Calculated properties

- Sr5MgS6 [C2/m]: DFT (PBEsol) m_h* (harmonic average over directions) 0.500 m₀, Hill-averaged shear modulus G_H 34.10 GPa, polycrystalline Young's modulus (Hill) 84.86 GPa, Poisson's ratio (Voigt–Reuss–Hill average) 0.244, longitudinal wave velocity of the polycrystalline aggregate 5.283 km s⁻¹